## trigonal Ag1 Te2 Y1 (P3m1, trigonal)
r²SCAN results
magnetic moment per formula unit: 0.00 μB

## monoclinic Cd1 H4 O4 P2 (C2/c, monoclinic)
r2SCAN+rVV10 results
net moment: 0.00 μB/formula unit

## orthorhombic Cs1 O3 V1 (Pbcm, orthorhombic)
GGA-PBE results
net magnetic moment: 0.00 μB per formula unit

## rhombohedral Co1 Hf2 Sb1 Te2 (R3m, rhombohedral)
r2SCAN+rVV10 results
magnetic moment per formula unit: 0.00 μB

## Cu3Al (I4/mmm)
r²SCAN results
M_tot: 0.00 μB per formula unit

## BaPbV2O6 (I4mm)
r2SCAN+U results
net moment: 0.00 μB/formula unit

## monoclinic Mo1 N5 Ti3 (Cm, monoclinic)
r²SCAN results
total magnetic moment: 0.00 μB/formula unit

## triclinic B9 Be1 H3 O16 (P1, triclinic)
r²SCAN results
total spin moment: 0.00 μB/formula unit

## monoclinic Bi₃FeMo₂O₁₂
r2SCAN0 results
remark: in its own antiferromagnetic order
total spin moment: 0.00 μB/formula unit

## monoclinic C2 Cr3 N2 Ti5 (C2, monoclinic)
r²SCAN results
remark: doubtful; another spin order may be lower
total magnetic moment: 4.02 μB per formula unit

## tetragonal Ba1 O2 Pd1 (P4/mmm, tetragonal)
HSE results
total spin moment: 0.00 μB/formula unit

## tetragonal Cd2 S4 Si1 (I4̄, tetragonal)
r²SCAN results
magnetic moment: 0.00 μB/formula unit

## tetragonal Cr1 Zn8 (I4/mmm, tetragonal)
r²SCAN results
magnetic moment: 3.6 μB/formula unit

## orthorhombic Cs1 F6 Mn2 (Imma, orthorhombic)
PBE+U results
total magnetic moment: 9.0 μB per formula unit

## tetragonal In6 Sc4 Ti1 Zr1 (I4/mmm, tetragonal)
HSE results
remark: another spin order may be lower
net magnetisation per formula unit: 3.20 μ_B

## triclinic Cu1 Ni9 O10 (P1̄, triclinic)
r2SCAN+U results
net moment per formula unit: 1.0 μB

## orthorhombic Cr1 N3 Th2 (Immm, orthorhombic)
r²SCAN results
total spin moment: 0.00 μB/formula unit

## tetragonal Fe1 Y2 Zn1 (P4/mmm, tetragonal)
r²SCAN results
total magnetic moment: 1.75 μB per formula unit

## tetragonal Ba1 H4 Pd2 Sr1 (P4/mmm, tetragonal)
r²SCAN results
net magnetic moment: 0.00 μB per formula unit

## tetragonal Ga2 Se1 Si1 (I4̄2d, tetragonal)
r2SCAN+rVV10 results
net moment: 0.00 μB/formula unit

## rhombohedral C6 Ca2 Pd1 (R3̄m, rhombohedral)
r²SCAN results
net magnetic moment: 0.00 μB/formula unit

## tetragonal Ga7 Ge2 (I4/mmm, tetragonal)
r²SCAN results
net moment per formula unit: 0.00 μB

## rhombohedral B2 Re1 (R3̄m, rhombohedral)
r²SCAN results
total magnetic moment: 0.00 μB/formula unit

## triclinic Al2 Cs5 Cu1 Ni2 O10 (P1, triclinic)
r2SCAN+U results
remark: the magnetic order is undecided
magnetic moment per formula unit: 0.00 μB

## cubic Pd6 Sn1 Y1 (Fm3̄m, cubic)
GGA-PBEsol results
net magnetisation per formula unit: 0.00 μ_B

## monoclinic Be1 Cu1 F4 (P2₁/c, monoclinic)
AM05+SOC results
remark: other calculations of this phase find no net moment
magnetic moment: 1.00 μB per formula unit

## K2Ni2Se5 (C2/c)
r2SCAN+rVV10 results
total magnetic moment per formula unit: 0.00 μB

## triclinic Ag1 Al1 B4 Cd4 F26 (P1̄, triclinic)
r2SCAN+rVV10 results
magnetic moment: 0.00 μB/formula unit

## cubic I1 S1 W1 (F4̄3m, cubic)
HSE06+D3 results
magnetic moment: 0.00 μB/formula unit

## triclinic B2 K1 O6 Tl1 Zn2 (P1̄, triclinic)
r²SCAN results
M_tot: 0.00 μB per formula unit

## BaPtSb (P63/mmc)
r²SCAN results
magnetic moment: 0.00 μB per formula unit

## CsVI6 (C2/m)
TASK results
remark: another spin order may be lower
net moment per formula unit: 1.0 μB